Compound  Space group  Method  Result
MgCdS2  C2/m  r2SCAN  energy above the hull (EAH) 61 meV/atom; cohesive energy 3.35 eV per atom; crystallographic density D$_{x}$ 4.38 g/cm3
PTlF6  R-3  HSE06  theoretical E$_{g}$ 7.23 eV